Computed values

1. melt-quenched amorphous TiO2-PbO (molar ratio 60:40): r²SCAN+rVV10 (remark: a learned potential made the glass; this method failed its lab check; its conductivities tend to be low) AF thermal conductivity at 600 K 0.756 W/m·K
2. melt-quenched amorphous HfO2-Y2O3 (molar ratio 94.7:5.3): r²SCAN+rVV10 (remark: a learned potential made the glass; this method failed its lab check; its conductivities tend to be low) AF thermal conductivity at 100 K 0.430 W/m·K, AF thermal conductivity at 150 K 0.597 W/m·K, AF thermal conductivity at 200 K 0.725 W/m·K, AF thermal conductivity at 250 K 0.817 W/m·K, AF thermal conductivity at 400 K 0.965 W/m·K, AF thermal conductivity at 500 K 1.01 W/m·K
3. melt-quenched amorphous SiO2-ZrO2-La2O3-P2O5 (molar ratio 60.9:24.1:8:6.9): r²SCAN+rVV10 (remark: a learned potential made the glass; this method failed its lab check; its conductivities tend to be low) AF thermal conductivity at 100 K 0.363 W/m·K, AF thermal conductivity at 150 K 0.477 W/m·K, AF thermal conductivity at 200 K 0.555 W/m·K, AF thermal conductivity at 250 K 0.612 W/m·K, AF thermal conductivity at 400 K 0.715 W/m·K, AF thermal conductivity at 500 K 0.754 W/m·K
4. amorphous Si38Al33Hf29 oxide: r²SCAN+rVV10 (remark: a learned potential made the glass; this method failed its lab check; its conductivities tend to be low) AF thermal conductivity at 100 K 0.358 W/m·K, AF thermal conductivity at 150 K 0.514 W/m·K, AF thermal conductivity at 200 K 0.630 W/m·K, AF thermal conductivity at 250 K 0.716 W/m·K, AF thermal conductivity at 400 K 0.868 W/m·K, AF thermal conductivity at 500 K 0.920 W/m·K